Task: estimate the r2SCAN result for Ni4 Sb1 Sn3 (Pmm2).
Answer: states at Fermi level with spin-orbit coupling 0.45 per eV per atom

Q: What does r2SCAN+rVV10 give for Cs5 Se4 Th1 (C2/m)?
A: The states at Fermi level with spin-orbit coupling is 0.19 per eV per atom.

Q: What does r2SCAN give for In7 Ir2 Y1 (I4/mmm)?
A: The states at Fermi level with spin-orbit coupling is 0.47 per eV per atom.

Task: estimate the r2SCAN result for Ni4PtSn (P6/mmm).
Answer: states at Fermi level with spin-orbit coupling 1.13 per eV per atom

Q: What does r2SCAN+U give for Gd1 Mn2 O5 Ra1 (P4/mmm)?
A: The states at Fermi level with spin-orbit coupling is 0.09 per eV per atom.

Task: estimate the r2SCAN result for In3 Pu1 (Pm-3m).
Answer: states at Fermi level with spin-orbit coupling 0.81 per eV per atom

Q: What does r2SCAN give for Cu1 Rh1 Ta2 (P4mm)?
A: The states at Fermi level with spin-orbit coupling is 0.64 per eV per atom and the cohesive energy with spin-orbit coupling is 6.30 eV/atom.

Q: What does r2SCAN give for Ag2 Bi1 Pd5 (I4/mmm)?
A: The states at Fermi level with spin-orbit coupling is 0.45 per eV per atom.

Q: What does r2SCAN+U give for As1 Mn1 O6 Pt1 (C2/c)?
A: The states at Fermi level with spin-orbit coupling is 0.05 per eV per atom.

Task: estimate the r2SCAN result for Ir1 O4 Rh1 (Cmmm).
Answer: states at Fermi level with spin-orbit coupling 0.43 per eV per atom and cohesive energy with spin-orbit coupling 4.84 eV/atom

Q: What does r2SCAN give for Pd4 Pt4 Te1 (I4/mmm)?
A: The states at Fermi level with spin-orbit coupling is 0.90 per eV per atom.

Q: What does r2SCAN give for CaMg3Au4 (P4/mmm)?
A: The states at Fermi level with spin-orbit coupling is 0.30 per eV per atom.

Q: What does r2SCAN give for ScPtAu2 (I-4m2)?
A: The states at Fermi level with spin-orbit coupling is 0.30 per eV per atom.

Task: estimate the r2SCAN result for Cu1 In4 S8 Sn1 (R3m).
Answer: states at Fermi level with spin-orbit coupling 0.18 per eV per atom

Q: What does r2SCAN give for Ge1 Sc6 Te2 (Pnma)?
A: The states at Fermi level with spin-orbit coupling is 0.64 per eV per atom.

Q: What does r2SCAN give for Eu1 O6 Re1 Sr2 (C2/m)?
A: The states at Fermi level with spin-orbit coupling is 0.45 per eV per atom.